{"compound": "Ag2GaInPt4", "space_group": "P4/mmm, tetragonal", "system": "+1% equibiaxial strain in (001)", "method": "r²SCAN", "perpendicular strain ε⊥ along the (001) normal [%]": -1.355}
{"compound": "SnGe3", "space_group": "P-4m2", "system": "+1% biaxial strain in the (001) plane", "method": "r²SCAN", "perpendicular strain ε⊥ along the (001) normal [%]": -0.819}
{"compound": "CdSe2Zn", "space_group": "P-4m2, tetragonal", "system": "-2% equibiaxial strain in (001)", "method": "r²SCAN", "perpendicular strain ε⊥ along the (001) normal [%]": 2.511}
{"compound": "infinite-layer LaNiO2", "system": "-0.8% equibiaxial strain in (001)", "method": "GGA-PBEsol", "perpendicular strain ε⊥ along the (001) normal [%]": 0.557}